First-principles data

AgScS2 (P3m1) by r2SCAN+rVV10 => total magnetic moment per formula unit 0.00 μB
HfNi12Ga3 (#123) by DFT (LDA) (remark: doubtful) => magnetic moment 0.00 μB per formula unit
UHfTc2 (#225) by DFT-PBE => net magnetic moment 1.34 μB per formula unit
NbZnGaAl (#119) by DFT-r2SCAN => net moment 0.00 μB/formula unit
Cs2MgMnF6 (#166) by r2SCAN+U (remark: the magnetic order is undecided) => total magnetic moment per formula unit 0.00 μB
KYSiS4 (#4) by DFT-r2SCAN => total spin moment 0.00 μB/formula unit
PbBeGeO4 (#82) by DFT-r2SCAN => total spin moment per formula unit 0.00 μB
Li4Fe3Nb2V3O16 (#1) by r2SCAN+U => total spin moment per formula unit 7.0 μB